Computed values

| formula | symmetry | system | theory | remark | result |
|---|---|---|---|---|---|
| Pd6GaBi | P4/mmm | - | DFT (r2SCAN) | - | mean interband ε″ (800–2500 nm) 45 |
| AuFO2 | C2221 | - | r2SCAN+rVV10 shifted to the HSE06 gap | - | calculated absorption onset relative to the band gap 0.39 eV; optical absorption edge at 10 μm⁻¹ (direct transitions only) 2.38 eV; α_direct at λ = 589 nm 0.00 per μm; maximum theoretical PV efficiency for a 0.5-micrometer-thick absorber (direct absorption only) 13.7 % |
| bixbyite In2O3 | Ia-3 | phosphorus interstitial, at the defect's most favorable μ limit | r2SCAN with HSE06 band edges | further charges may be stable | defect formation energy of the +5 charge state for E_F at the valence band edge -7.48 eV; defect formation energy of the +4 charge state for E_F at the valence band edge -5.40 eV; defect formation energy of the +3 charge state for E_F at the valence band edge -3.50 eV; defect formation energy of the 0 charge state for E_F at the valence band edge 3.93 eV |
| MoSbSnV5W16 | I4mm | - | DFT (r2SCAN) | - | bulk elastic modulus 220 GPa |
| Ge2ThZn | I4/mmm | - | DFT (r2SCAN) | - | calculated E_g 0.00 eV |
| Ca2O6SrW | R3 | - | DFT (r2SCAN) | - | upper limit of the phonon spectrum 791 cm⁻¹; highest LO phonon frequency at Γ 786 cm⁻¹; ⟨ω_ph⟩ 329 cm⁻¹; equivalent Debye temperature for the first phonon frequency moment 632 K; largest frequency gap in the phonon band structure 65 cm⁻¹; ZPE 61.3 meV/atom |
| O26Si4Sr3Ta6 | P-62m | nitrogen substitutional on oxygen, at (x, y, z) = (0.71, 0, 0.5), Wyckoff 3g | r2SCAN with HSE06 band edges | further charges may be stable | no-phonon line energy for electron trapping by the defect in charge state 0 2.75 eV; lattice relaxation energy for electron capture by the 0 charge state 1.53 eV; mean energy of the phonons coupled to electron capture by a center of charge 0 63 meV; lower limit of the Huang-Rhys parameter for electron capture at q = 0 24.3; classical electron capture barrier for charge state 0 0.24 eV; PL band maximum ħω_max for radiative capture of a CBM electron in charge state 0 1.22 eV |
| CGe2Si5 | I-42m | strained +1.5% in shear between [110] and [001] | DFT (PBEsol) | - | lowest optical phonon frequency at Γ (imaginary shown as negative) 136.1 cm⁻¹ |